Simulation summary

r2SCAN predicts that a dilute Cu solute in MnFe2Co3 (P4/mmm) has a solution energy of Cu of 0.72 eV, a copper solution energy E_sol at saturation of 0.72 eV, a change in crystal volume on incorporating a single copper impurity of 4.4 Å3 and an excess of the dissolution enthalpy at saturation over its element-referenced value of 0.00 eV.